In₅As₃SO₂ in Pmm2 / DFT (LDA) / conventional cell volume (11 atoms): 280.0 Å³ / volume per atom: 25.45 Å³
GaAlSiO4 in R3c / DFT (r2SCAN) / conventional cell volume (hexagonal axes, Z = 18): 1977 Å³